crystal, space group, theory, Frohlich mass (hole) [m0], Frohlich mass (electron) [m0]
zincblende BeSe, F-43m, r²SCAN, 0.64, 0.37
rhombohedral PrCuO2, R-3m, r²SCAN, 2.0, 0.69
TiGe2O6, C2/c, r²SCAN, 3.3, 2.2